half-Heusler ErNiSb [F-43m, #216] | HSE06 hybrid DFT (remark: other calculations of this phase find no net moment) | total magnetization: 3.00 μB per formula unit
Sr₂BN₂H [R-3m, #166] | r2SCAN meta-GGA | total magnetization: 0.00 μB per formula unit